Computed values

Compound, Space group, System, Theory, Remark, Result, observed
Ag3AuSe2, I4132, "Se vacancy, in the growth that favours it most", r²SCAN with HSE06 band edges, further charges may be stable, formation energy (EF = Eg/2) 1.23 eV, -
double perovskite NbLaCa2O6, -, -, r²SCAN shifted to the HSE06 gap, -, long-wavelength refractive index 2.03; electronic part of the relative permittivity (εel) 4.12; index of refraction at 589 nm 2.08; long-wavelength birefringence 0.037; double refraction for 589 nm light 0.040; Abbe number 31, -
Pt5Pd5Fe2, C2/m, -, r2SCAN meta-GGA, -, net magnetic moment μ 0.86 μB per atom, -
GaMgF5, P212121, -, r2SCAN meta-GGA, -, linear pressure coefficient of Eg 59.7 meV/GPa; theoretical volume deformation potential of the band gap aV -4.40 eV; theoretical dE_g^dir/d ln V -4.47 eV; incompressibility K 73.8 GPa, -
VNbTi2O8, P2/m, under biaxial strain of +1.5% in the (001) plane, r2SCAN meta-GGA, -, lattice constant a 4.710 angstrom; cell parameter along the b axis 3.039 angstrom; c-axis lattice parameter 9.162 angstrom; theoretical density 4.654 g/cc; nearest-neighbor distance averaged over all atoms 1.931 angstrom; smallest first-neighbour distance of vanadium 2.005 angstrom, -
silica, P6222, "under uniaxial strain of +2.4% in the [0001] direction, other dimensions fixed", GW (G0W0 from PBE), -, theoretical band gap Eg 8.61 eV, "unstrained SiO2 (quartz, P3121): band gap 9.3 eV (single crystal, 298 K, indirect)"
CuNiLaP2, I-4m2, -, r2SCAN meta-GGA, -, imaginary part of the interband dielectric function at 3 eV 12; imaginary part of the interband dielectric function at 5 eV 9.3, -
Sc2SiGeO7, Cm, under biaxial strain of -1.5% in the (001) plane, r2SCAN meta-GGA, -, frequency of the lowest Γ-point optical mode (negative values denote imaginary frequencies) 118.3 cm⁻¹; direction-averaged optical dielectric constant 3.454; directionally averaged long-wavelength refractive index 1.859, -
WMoS4, P-6m2, -, r²SCAN and r²SCAN+rVV10, signs depend on the cell's orientation, r22^ion -0.03 pm/V, -
CrSb3P6O24, R3, evaluated at temperature T = 300 K, r²SCAN+U, -, lattice thermal conductivity along the a axis 1.9 W m⁻¹ K⁻¹; b-axis lattice thermal conductivity 1.9 W m⁻¹ K⁻¹; c-axis lattice thermal conductivity 2.0 W m⁻¹ K⁻¹, -
NaLa2TaO6, P21/c, -, r2SCAN meta-GGA, -, compression modulus 109 GPa, -
BiMn(BO3)2, P-1, at 600 K, r²SCAN+U, -, 50% thermal conductivity accumulation frequency at 100 nm grain size 77 cm⁻¹; 90% thermal conductivity accumulation frequency at 100 nm grain size 394 cm⁻¹, -